r2SCAN meta-GGA gives chalcopyrite copper aluminum telluride a unit cell volume of 438.6 Å³, a number of atoms in the cell of 16 and a volume per atom of 27.41 Å³. PET-OMat-S (machine-learned potential) predicts that BiScO3 in R3m has a cell volume (hexagonal axes, Z = 3) of 226.8 Å³. PET-OMat-S (machine-learned potential) predicts that CuPt-ordered Ga2AsSb in R3m has a unit cell volume (hexagonal axes) of 322.9 Å³ and a number of formula units Z of 3. rigid-ion Morse (force field) predicts that ilmenite magnesium metatitanate has a cell volume (hexagonal axes, 30 atoms) of 317.1 Å³ and a volume per atom of 10.57 Å³. optB88-vdW predicts that HfMo$_2$N$_2$ in Immm has a cell volume V (10 atoms) of 120.7 Å³. r2SCAN meta-GGA predicts that Ta4Mo3C8 in I4/mmm has a unit cell volume of 337.5 Å³, a number of atoms in the cell of 30 and a volume per atom of 11.25 Å³. HSE06 hybrid DFT predicts that Mn3Cr8Si5 in Pm-3m (remark: doubtful) has a unit cell volume of 194.1 Å³ and a number of atoms in the cell of 16. r2SCAN meta-GGA predicts that FeSi$_{23}$O$_{48}$ in C2 has a conventional cell volume (144 atoms) of 1833 Å³ and a volume per atom of 12.73 Å³. DFT (PBEsol) predicts that V$_6$ON$_5$ in P$\bar{6}$2m has a unit cell volume of 100.4 Å³, a number of atoms in the cell of 12 and a volume per atom of 8.370 Å³. PBE+D3(BJ) gives LiAlO2 in R-3m a cell volume (hexagonal axes) of 117.6 Å³ and a number of atoms in the cell of 12. DFT (PBEsol) predicts that MgPb$_2$ZnTe$_4$ in I$\bar{4}$ has a volume of the unit cell of 602.5 Å³ and a number of formula units Z of 2. r2SCAN meta-GGA gives Tl5F3Br2 in C2/m a volume of the conventional unit cell (20 atoms) of 573.0 Å³. HSE06 hybrid DFT predicts that In3GaSe4 in Pm-3m has a conventional cell volume of 193.4 Å³ and a number of formula units Z of 1. r2SCAN meta-GGA predicts that Cu$_2$GeSe$_2$Te in Imm2 has a unit cell volume (12 atoms) of 278.3 Å³. PET-MAD-S 1.6 (machine-learned potential) predicts that Cu$_2$TlSe$_2$ in I4/mmm has a conventional cell volume (Z = 2) of 212.3 Å³. vdW-DF2 predicts that NaCl-type scandium monobismuthide has a volume of the unit cell of 236.5 Å³, a number of formula units Z of 4 and a volume per atom of 29.56 Å³.